Crystal, Symmetry, System, Functional, Remark, Result
Mg2B24C, "P-4n2, no. 118", substitutional Al on the C site (Al_C), r²SCAN with HSE06 band edges, further charges may be stable, "spectral width of the emission at T = 300 K (h⁺ capture, initial q = -1) 0.38 eV"
K2UO4, "I4/mmm, no. 139", "substitutional Cl on the O site (Cl_O), 4e site (0, 0, 0.15)", r²SCAN with HSE06 band edges, further charges may be stable, "spectral width of the emission at T = 300 K (h⁺ capture, initial q = 0) 0.65 eV"
Rb2SbB3O8, "P21/c, no. 14", substitutional Si on the Sb site (Si_Sb), r²SCAN with HSE06 band edges, further charges may be stable, emission bandwidth at 300 K for electron capture by a center of charge 0 0.86 eV
YBi(PO4)2, "I-4m2, no. 119", substitutional Mg on the Y site (Mg_Y), r²SCAN with HSE06 band edges, further charges may be stable, emission bandwidth at 300 K for electron capture by a center of charge 0 0.75 eV
double perovskite Ca3WO6, -, substitutional Nb on the W site (Nb_W), r²SCAN with HSE06 band edges, further charges may be stable, emission bandwidth at 300 K for electron capture by a center of charge 0 0.62 eV
Mg2GeSe4, "Pnma, no. 62", Se-on-Ge antisite defect (Se_Ge), r²SCAN with HSE06 band edges, further charges may be stable, "spectral width of the emission at T = 300 K (h⁺ capture, initial q = -1) 0.51 eV"
SrSiN2, "P21/c, no. 14", Sr monovacancy (V_Sr), r²SCAN with HSE06 band edges, -, emission bandwidth at 300 K for electron capture by a center of charge -1 0.54 eV
delafossite AgAlO2, "R-3m, no. 166", substitutional C on the O site (C_O), r²SCAN with HSE06 band edges, -, emission bandwidth at 300 K for electron capture by a center of charge +1 0.33 eV
ordered Hg0.125Cd0.875Te, "F-43m, no. 216", "Te-on-Cd antisite defect (Te_Cd), Wyckoff site 24g, x = 0.0, y = 0.25, z = 0.25", HSE06 hybrid DFT, further charges may be stable, emission bandwidth at 300 K for electron capture by a center of charge +1 0.34 eV
α-ZnP2O6, -, "substitutional S on the O site (S_O), 8f (0.12, 0.07, 0.66)", r²SCAN with HSE06 band edges, further charges may be stable, emission bandwidth at 300 K for electron capture by a center of charge +1 0.74 eV
ordered In0.125Al0.875N, "Cm, no. 8", N-on-In antisite defect (N_In), r²SCAN with HSE06 band edges, -, "spectral width of the emission at T = 300 K (h⁺ capture, initial q = 0) 0.57 eV"
CaSe2O5, "Pbca, no. 61", substitutional La on the Ca site (La_Ca), r²SCAN with HSE06 band edges, further charges may be stable, "spectral width of the emission at T = 300 K (h⁺ capture, initial q = 0) 0.80 eV"
GaAlO3, "R32, no. 155", Ga monovacancy (V_Ga), HSE06 hybrid DFT, further charges may be stable, emission bandwidth at 300 K for electron capture by a center of charge -2 0.81 eV
La2ZnPdO6, "P21/c, no. 14", Pd-on-La antisite defect (Pd_La), r²SCAN with HSE06 band edges, -, emission bandwidth at 300 K for electron capture by a center of charge +1 0.55 eV
ordered Ga0.125Al0.875N, "Cm, no. 8", "substitutional Mg on the Al site (Mg_Al), Wyck. 2a, frac. coords. 0.09 0 0.67", HSE06 hybrid DFT, further charges may be stable, emission bandwidth at 300 K for electron capture by a center of charge 0 0.56 eV
X2-Y2SiO5, -, "substitutional Zr on the Y site (Zr_Y), 8f (0.14, 0.12, 0.84)", r²SCAN with HSE06 band edges, -, "spectral width of the emission at T = 300 K (h⁺ capture, initial q = 0) 0.74 eV"